Computed values

We ran DFT-r2SCAN on Pt10As3Te17 (P-1) and found that its unit-cell volume is 1493 Å³ and its number of formula units Z is 2.
We ran SCAN on monoclinic Li2WO6Te (No. 14) and found that its conventional cell volume is 483.6 Å³ and its number of atoms in the cell is 40.
We ran DFT-PBEsol on trigonal WSrF6 (No. 149) and found that its unit-cell volume (8 atoms) is 137.0 Å³ and its volume per atom is 17.13 Å³.
We ran DFT-r2SCAN on monoclinic LiInO (No. 12) and found that its volume of the conventional unit cell is 392.3 Å³ and its number of atoms in the cell is 24.
When RbAgHgTe2 (I-4m2) is calculated with mBEEF, the cell volume is 332.5 Å³ and the number of atoms in the cell is 10.
When tetragonal Ti2SrCaO6 (No. 123) is calculated with DFT-PBEsol, the volume of the conventional unit cell is 116.3 Å³ and the number of formula units Z is 1.
When monoclinic Al2AsSb (No. 8) is calculated with DFT-r2SCAN, the cell volume is 208.7 Å³ and the number of atoms in the cell is 8.
We ran DFT (LDA) on cubic PdMn3C (No. 221) (remark: not the ground state; doubtful) and found that its unit cell volume is 51.35 Å³ and its number of atoms in the cell is 5.
We ran PET-MAD-S 1.6 (machine-learned potential) on orthorhombic ZnIn2N (No. 63) and found that its cell volume V (16 atoms) is 269.5 Å³.
We ran SCAN+rVV10 on cubic Al3Np (No. 221) (remark: not the ground state) and found that its unit cell volume is 74.34 Å³, its number of atoms in the cell is 4 and its volume per atom is 18.59 Å³.
We ran DFT-r2SCAN on rhombohedral RuLiO3 (No. 166) and found that its cell volume (hexagonal axes) is 361.3 Å³ and its number of atoms in the cell is 30.
We ran DFT-r2SCAN on rhombohedral Sn4Pd3 (No. 166) and found that its unit cell volume (hexagonal axes, 21 atoms) is 445.2 Å³ and its volume per atom is 21.20 Å³.